Computed values

Formula & Symmetry & Method & Result \\
\hline
Ag$_2$Zn$_5$Ga$_5$ & C2/m, no. 12 & r2SCAN meta-GGA & unscreened plasma energy of free electrons 6.65 eV; least unscreened plasma energy over polarisations 5.29 eV; lowest plasmon 12.68 eV; plasmonic quality −ε1/ε2 at 633 nm 1.2; sunlight absorbed by an opaque piece 18 %; daylight through a 10 nm film 12 % \\
ZnScAlSe$_3$Te & P1, no. 1 & DFT (PBEsol) & volume 26.7 Å³/atom \\